Calculated properties

[DFT (r2SCAN)] HfPtCd (P21/m): unit cell volume = 111.1 Å³, number of formula units Z = 2
[DFT (PBEsol)] InFeTi2 (P-1, no. 2): unit cell volume (8 atoms) = 129.3 Å³, volume per atom = 16.16 Å³
[PET-OMat-S (machine-learned potential)] AuPdSn2 (P-3m1): unit cell volume (Z = 1) = 88.62 Å³, volume per atom = 22.16 Å³
[DFT (PBEsol)] A15 PtCr3: unit cell volume (Z = 2) = 98.33 Å³, volume per atom = 12.29 Å³
[hybrid DFT (HSE06)] Al3Ga2Sc (P-4m2, no. 115): unit cell volume = 109.2 Å³, number of atoms in the cell = 6
[DFT (r2SCAN)] IrBaO3 (P63mc, no. 186): unit cell volume (10 atoms) = 148.9 Å³, volume per atom = 14.89 Å³
[EAM (force field)] L12 Al3Ti (Pm-3m, no. 221): unit cell volume = 66.45 Å³, number of atoms in the cell = 4, volume per atom = 16.61 Å³
[BLYP] half-Heusler CoHfSb (F-43m, no. 216): unit cell volume = 233.9 Å³, number of formula units Z = 4